Crystal  Symmetry  Theory  Result
BaCuBi  P63/mmc  r²SCAN+rVV10  solar absorptivity of the opaque material 56 %; luminous transmittance T$_{lum}$ for a 10 nm thin film 28 %; hyperbolic bandwidth 0.00 eV; mean imaginary part of the interband dielectric function from 800 to 2500 nm 5.9
orthorhombic AsBa$_{3}$Bi  Cmmm  r²SCAN+rVV10  solar absorptivity of the opaque material 68 %; luminous transmittance T$_{lum}$ for a 10 nm thin film 46 %; hyperbolic bandwidth 0.00 eV; mean imaginary part of the interband dielectric function from 800 to 2500 nm 2.3
cubic Ru$_{2}$SbSc  Fm$\bar{3}$m  DFT (r2SCAN)  solar absorptivity of the opaque material 50 %; luminous transmittance T$_{lum}$ for a 10 nm thin film 17 %; mean imaginary part of the interband dielectric function from 800 to 2500 nm 11
cubic NiRhTaZn  F$\bar{4}$3m  DFT (r2SCAN)  solar absorptivity of the opaque material 46 %; luminous transmittance T$_{lum}$ for a 10 nm thin film 21 %; mean imaginary part of the interband dielectric function from 800 to 2500 nm 47
hexagonal C$_{2}$SeTeY$_{4}$  P$\bar{6}$m2  DFT (r2SCAN)  solar absorptivity of the opaque material 67 %; luminous transmittance T$_{lum}$ for a 10 nm thin film 42 %; hyperbolic bandwidth 0.00 eV; mean imaginary part of the interband dielectric function from 800 to 2500 nm 4.4